r²SCAN predicts that CsAsTeO6 [P312] has a total spin moment per formula unit of 0.00 μB.